tetragonal bismuth(III) oxychloride by B3LYP (remark: it relaxed far from the starting structure) => unit cell volume (Z = 2) 135.4 Å³
Pt$_3$CuAl$_6$ (P3m1) by r²SCAN => unit cell volume (Z = 1) 156.9 Å³
BaSrLaTaO$_6$ (Cm) by r²SCAN => unit cell volume 313.6 Å³, number of formula units Z 2
HfMn$_2$O$_6$ (P-31m) by GGA-PBEsol (remark: not the ground state) => unit cell volume 91.31 Å³, number of formula units Z 1
CrMn$_2$Ni (Fm-3m) by MEAM (force field) => unit cell volume 190.4 Å³, number of formula units Z 4, volume per atom 11.90 Å³
gamma-indium(II) selenide (R3m) by SevenNet-0+D3(BJ) (machine-learned potential) => unit cell volume (hexagonal axes) 357.3 Å³, number of atoms in the cell 12, volume per atom 29.77 Å³
NaCsSe (P4/nmm) by r²SCAN+rVV10 => unit cell volume 222.3 Å³, number of atoms in the cell 6
molybdenum mononitride (P6$_3$/mmc) by r²SCAN => unit cell volume (Z = 4) 79.90 Å³
LiCa$_2$RuO$_6$ (I4/m) by N12 => unit cell volume (Z = 2) 217.0 Å³
In2Al4PSb5 (P3m1) by PET-MAD-S 1.6 (machine-learned potential) => unit cell volume 355.5 Å³, number of formula units Z 1
AgInSeS (I2$_1$2$_1$2$_1$) by r²SCAN+rVV10 => unit cell volume 412.5 Å³, number of atoms in the cell 16
C$_{14}$H$_{21}$NO (P2$_1$) by r²SCAN+rVV10 => unit cell volume (74 atoms) 575.7 Å³